Calculated properties

r2SCAN+SOC predicts that the neutral P vacancy in CaPt₇Sb₂P₂ in I4/mmm, no. 139 (24-site supercell) (remark: doubtful: the average over energy may be far from the value at the Fermi level itself, and can even change the other way) has a density of states within about 0.4 eV of the Fermi level of 0.358 states/eV per atom.

an index that was given by hand gives CoPtO2 in R-3m (gap: HSE06) (remark: with an index that was given by hand) a mask's difference in best focus between two pitches of 6.6 nm, a contrast of the mask's dense lines of 97.0 %, a film's refractive index n at 193 nm of 1.62 and a film's extinction coefficient k at 193 nm of 1.54.